Simulation summary

[r²SCAN+rVV10] silicon aluminum zirconium boron oxynitride glass (Si0.52Al0.29Zr0.1B0.09O1.408N0.268) (remark: a learned potential made the glass): mass per unit volume = 2.978 g/cm³, modulus of elasticity in tension = 104 GPa, mean coordination of the cations = 4.18, bond length (mean) = 1.751 Å, ΔEf = -2.69 eV per atom
[r2SCAN] Cs3Cr2H9 in #194: volume = 19 A^3/atom
[HSE06] palmierite-type Ba3Nb2O8 in R-3m: computed VBM–CBM gap = 6.1 eV
[PBEsol] Nb2RuMo in #123 (remark: without LO-TO splitting): highest Γ-point phonon frequency = 263 cm⁻¹
[r²SCAN+U+rVV10] Sr4Mn3O8Cl2 in #139, at 300 K: κ-weighted median phonon group velocity for transport along the most conductive direction = 2.7 km s⁻¹, median τ of heat-carrying phonons along the κ_max direction = 6.1 ps
[r2SCAN] DyCo3Ga2 in #191: elastic stiffness constant C11 = 217 GPa, elastic stiffness constant C12 = 104 GPa, elastic stiffness constant C13 = 84.3 GPa, elastic stiffness constant C33 = 226 GPa, elastic stiffness constant C44 = 58.3 GPa
[r2SCAN] Ta2AuC in #194: avg. Bader charge (Ta) = 1.58 e, avg. Bader charge (Au) = -1.09 e, avg. Bader charge (C) = -2.07 e
[r²SCAN+rVV10 shifted to the HSE06 gap] MgPuBr6 in #162: ordinary index no at 589 nm (E ⊥ c) = 2.01, c-axis refractive index at 589 nm = 2.37
[r2SCAN] MnNi5 (001) in #65, terminated by MnNi2 over 3 Ni: workfunction = 4.6 eV
[r2SCAN] HfB2/AlGaN2(0001): energy per unit interface area = 0.09 J m-2
[r2SCAN] Ag6AlF12 in R-3: mean atoms-in-molecules (AIM) basin volume for Ag = 17.0 Å^3, mean atoms-in-molecules (AIM) basin volume for Al = 3.0 Å^3, mean atoms-in-molecules (AIM) basin volume for F = 13.2 Å^3
[r2SCAN] BaMg3Pd2 in Cmcm: EFG Vzz (Ba) = -8.61 ×10²¹ V/m², quadrupole asymmetry parameter for barium = 0.35, absolute value of eQV_zz/h at the barium nucleus = 49.2 MHz, highest Ba NQR frequency = 25.1 MHz, EFG Vzz (Pd) = -9.00 ×10²¹ V/m², quadrupole asymmetry parameter for palladium = 0.03
[r²SCAN + SOC] BaSeF6 in #166: magnitude of the valence-band spin splitting = 0.00 meV, linear-in-k valence-band spin-splitting parameter = 0.00 eV Å, spin splitting of the conduction band = 0.00 meV, linear spin-splitting coefficient of the conduction band = 0.00 eV Å
[r²SCAN and HSE06] Ag2MnSiS4 in I-42m: position of the strongest infrared absorption band = 477 cm⁻¹, IR intensity of the most intense mode = 1296 km/mol, total IR intensity = 2637 km/mol, highest polar LO phonon frequency = 527 cm⁻¹
[r2SCAN] Nb3VMn2 in #123: formation energy = 0.0 eV per atom
[r2SCAN] ordered In0.5Ga0.5O in #166, at 600 K: cutoff frequency for 50% of the phonon heat transport in 100 nm grains = 111 cm⁻¹, cutoff frequency for 90% of the phonon heat transport in 100 nm grains = 296 cm⁻¹